* trigonal HfSSe (space group #156): LDA volume of the conventional unit cell (Z = 1) 64.89 Å³
* ZrV2Ru3 (space group P4/mmm): r²SCAN volume of the conventional unit cell (Z = 1) 88.56 Å³, volume per atom 14.76 Å³
* α-CoI2 (space group P-3m1): revPBE (remark: it relaxed far from the starting structure) volume of the conventional unit cell 134.9 Å³, number of formula units Z 1
* T′-La2PdO4 (space group I4/mmm): PBEsol volume of the conventional unit cell (Z = 2) 203.4 Å³
* orthorhombic intermetallic Ta2Cd (space group #69): r²SCAN volume of the conventional unit cell (Z = 4) 224.6 Å³
* monoclinic Mg10Si2Sb2Te3 (space group #5): PBE volume of the conventional unit cell 978.2 Å³, number of formula units Z 2
* tetragonal intermetallic Rh4Ni (space group #87): r²SCAN volume of the conventional unit cell 131.4 Å³, number of atoms in the cell 10
* orthorhombic cesium gold sulfide CsAuS (space group #51): r²SCAN+rVV10 volume of the conventional unit cell 194.8 Å³, number of formula units Z 2
* Ga2SbPAs2 (space group P3m1): MACE-MPA-0 (machine-learned potential) volume of the conventional unit cell 317.2 Å³, number of atoms in the cell 12, volume per atom 26.43 Å³
* cubic thallium indium vanadium fluoride Tl2InVF6 (space group #225): PET-OMat-S (machine-learned potential) volume of the conventional unit cell 764.0 Å³, number of formula units Z 4, volume per atom 19.10 Å³
* orthorhombic W2GeSiO8 (space group #44): PBE volume of the conventional unit cell 246.4 Å³, number of formula units Z 2, volume per atom 10.27 Å³
* orthorhombic intermetallic FePdPtAu5 (space group #25): r²SCAN (remark: not the ground state) volume of the conventional unit cell 130.9 Å³, number of formula units Z 1, volume per atom 16.37 Å³
* tetragonal Ca2IBrF2 (space group #99): vdW-DF3-opt2 volume of the conventional unit cell (Z = 1) 130.1 Å³
* cubic intermetallic LuTl3 (space group #221): r²SCAN+rVV10 volume of the conventional unit cell (Z = 1) 101.4 Å³
* tetragonal intermetallic CaMgYZn (space group #99): PBEsol volume of the conventional unit cell (Z = 1) 101.9 Å³, volume per atom 25.48 Å³
* CuGaSn (space group F-43m): N12 volume of the conventional unit cell (12 atoms) 225.6 Å³